Computed values

| Formula | Method | Remark | Result |
|---|---|---|---|
| P6_3/mmc BN(0001)/P4/nmm CaHI(001) stack | r2SCAN+rVV10 | - | work of interfacial separation 0.26 J/m^2; minimum interfacial distance 3.60 Å; potential step due to the interface dipole -0.22 eV |
| P6_3/mmc Mg(0001)/I4/mmm Ca4Bi2O(001) stack | r2SCAN+rVV10 | this method failed a lab check: work of separation | work of interfacial separation 0.602 J/m^2 |
| Fm-3m LaH2(111) on P6/mmm YGa2(11-20) | r2SCAN+rVV10 | - | work of interfacial separation 2.17 J/m^2; minimum interfacial distance 2.25 Å; ΔΦ (LaH2 relative to YGa2) -2.01 eV |
| Pmc2_1 AlInN2(110) [wurtzite (10-10)]/P2_1/c HfO2(10-1) stack | r2SCAN+rVV10 | - | work of interfacial separation 2.43 J/m^2; minimum interfacial distance 1.81 Å; potential step due to the interface dipole -0.500 eV |
| P6/mmm ScB2(0001)/R-3m B13C2(0001) stack | r2SCAN+rVV10 | - | work of interfacial separation 4.82 J/m^2; minimum interfacial distance 2.30 Å; ΔΦ (ScB2 relative to B13C2) -1.13 eV |
| P4/mmm BaNb4O6(001)/I-42d CdSiAs2(101) stack | r2SCAN+rVV10 | this method failed a lab check: work of separation | work of interfacial separation 0.60 J/m^2 |
| Pnnm PtO2(010)/Fm-3m Cs2GeF6(110) stack | r2SCAN+rVV10 | - | work of interfacial separation 0.60 J/m^2; minimum interfacial distance 2.13 Å; potential step due to the interface dipole 2.34 eV |
| Pm-3m Ni3Ge(100)/Fm-3m TaN(100) stack | r2SCAN+rVV10 | - | work of interfacial separation 3.63 J/m^2; minimum interfacial distance 2.08 Å; ΔΦ (Ni3Ge relative to TaN) 1.86 eV |